CaMn₃O₁₃P₃ (P2₁/m), evaluated at temperature T = 600 K / r2SCAN+U / Λ_median of heat-carrying phonons: 1.2 nm / median vg of heat-carrying phonons: 2.6 km s⁻¹ / median relaxation time of heat-carrying phonons: 0.56 ps
Mg₂MnNb₂O₈ (C2/c), evaluated at temperature T = 300 K / r2SCAN+U / Λ_median of heat-carrying phonons: 27 nm / median vg of heat-carrying phonons: 3.2 km s⁻¹ / median relaxation time of heat-carrying phonons: 7.6 ps
NdY3S6 (P21/m), at 600 K / r2SCAN / Λ_median of heat-carrying phonons: 16 nm / median vg of heat-carrying phonons: 2.6 km s⁻¹ / median relaxation time of heat-carrying phonons: 6.2 ps
HfO₄Sn (I4̄m2), evaluated at temperature T = 300 K / r2SCAN / Λ_median of heat-carrying phonons: 52 nm / median vg of heat-carrying phonons: 2.9 km s⁻¹ / median relaxation time of heat-carrying phonons: 16 ps
scheelite-type LuVO4 (I41/a), at 300 K / r2SCAN / Λ_median of heat-carrying phonons: 34 nm / median vg of heat-carrying phonons: 2.9 km s⁻¹ / median relaxation time of heat-carrying phonons: 9.9 ps
Ce₃CuS₇Si (P6₃), evaluated at temperature T = 300 K / r2SCAN / Λ_median of heat-carrying phonons: 66 nm / median vg of heat-carrying phonons: 2.5 km s⁻¹ / median relaxation time of heat-carrying phonons: 17 ps
SrAlGeF (P4/nmm), at 300 K / r2SCAN / Λ_median of heat-carrying phonons: 15 nm / median vg of heat-carrying phonons: 2.3 km s⁻¹ / median relaxation time of heat-carrying phonons: 7.4 ps
Li₇O₆U (R3), evaluated at temperature T = 300 K / r2SCAN+U / Λ_median of heat-carrying phonons: 36 nm / median vg of heat-carrying phonons: 3.2 km s⁻¹ / median relaxation time of heat-carrying phonons: 10 ps
CaO₆SbTa (P3̄1c), evaluated at temperature T = 300 K / r2SCAN / Λ_median of heat-carrying phonons: 35 nm / median vg of heat-carrying phonons: 2.9 km s⁻¹ / median relaxation time of heat-carrying phonons: 13 ps
NbO₈Sb₃ (Pc), evaluated at temperature T = 300 K / r2SCAN / Λ_median of heat-carrying phonons: 15 nm / median vg of heat-carrying phonons: 2.5 km s⁻¹ / median relaxation time of heat-carrying phonons: 6.6 ps
La2MgS4 (Pnma), at 300 K / r2SCAN+rVV10 / Λ_median of heat-carrying phonons: 46 nm / median vg of heat-carrying phonons: 2.0 km s⁻¹ / median relaxation time of heat-carrying phonons: 21 ps
Ba₃N₂O₁₂Si₆ (P3̄), evaluated at temperature T = 600 K / r2SCAN / Λ_median of heat-carrying phonons: 2.5 nm / median vg of heat-carrying phonons: 2.3 km s⁻¹ / median relaxation time of heat-carrying phonons: 1.9 ps
TlNdTe2 (R-3m), at 300 K / r2SCAN+rVV10 / Λ_median of heat-carrying phonons: 17 nm / median vg of heat-carrying phonons: 1.4 km s⁻¹ / median relaxation time of heat-carrying phonons: 11 ps
Sc4SeS5 (C2/m), at 300 K / r2SCAN / Λ_median of heat-carrying phonons: 27 nm / median vg of heat-carrying phonons: 2.6 km s⁻¹ / median relaxation time of heat-carrying phonons: 9.5 ps
SrCoAs2O7 (P21/c), at 300 K / r2SCAN+U / Λ_median of heat-carrying phonons: 26 nm / median vg of heat-carrying phonons: 2.5 km s⁻¹ / median relaxation time of heat-carrying phonons: 9.1 ps
HfNO₃Ta (P2₁), evaluated at temperature T = 300 K / r2SCAN / Λ_median of heat-carrying phonons: 54 nm / median vg of heat-carrying phonons: 3.0 km s⁻¹ / median relaxation time of heat-carrying phonons: 15 ps
monazite-type CaO₄Se, evaluated at temperature T = 300 K / r2SCAN / Λ_median of heat-carrying phonons: 5.6 nm / median vg of heat-carrying phonons: 2.5 km s⁻¹ / median relaxation time of heat-carrying phonons: 2.3 ps
HgMgSe₂ (P4̄m2), evaluated at temperature T = 300 K / r2SCAN+rVV10 / Λ_median of heat-carrying phonons: 6.8 nm / median vg of heat-carrying phonons: 1.9 km s⁻¹ / median relaxation time of heat-carrying phonons: 3.3 ps
γ-BeLi₂O₄Si, evaluated at temperature T = 300 K / r2SCAN / Λ_median of heat-carrying phonons: 80 nm / median vg of heat-carrying phonons: 5.0 km s⁻¹ / median relaxation time of heat-carrying phonons: 13 ps
Sr3Ge2O7 (I4/mmm), at 300 K / r2SCAN / Λ_median of heat-carrying phonons: 32 nm / median vg of heat-carrying phonons: 3.6 km s⁻¹ / median relaxation time of heat-carrying phonons: 8.7 ps
O₂Se₂SnSr₂ (C2/m), evaluated at temperature T = 300 K / r2SCAN / Λ_median of heat-carrying phonons: 18 nm / median vg of heat-carrying phonons: 2.2 km s⁻¹ / median relaxation time of heat-carrying phonons: 8.1 ps
O₄SmTa (P2/c), evaluated at temperature T = 600 K / r2SCAN / Λ_median of heat-carrying phonons: 14 nm / median vg of heat-carrying phonons: 2.8 km s⁻¹ / median relaxation time of heat-carrying phonons: 4.5 ps
Co₄MnSe₈ (F4̄3m), evaluated at temperature T = 600 K / r2SCAN / Λ_median of heat-carrying phonons: 40 nm / median vg of heat-carrying phonons: 2.1 km s⁻¹ / median relaxation time of heat-carrying phonons: 19 ps
Al₂CaO₇Sb₂ (R32), evaluated at temperature T = 300 K / r2SCAN / Λ_median of heat-carrying phonons: 35 nm / median vg of heat-carrying phonons: 2.7 km s⁻¹ / median relaxation time of heat-carrying phonons: 13 ps